formula; symmetry; method; result
tetragonal TiTaC2; No. 123; DFT (LDA); conventional cell volume (4 atoms) 41.03 Å³
monoclinic KCuBr3; No. 14; r2SCAN+rVV10; "cell volume 545.6 Å³; number of atoms in the cell 20; volume per atom 27.28 Å³"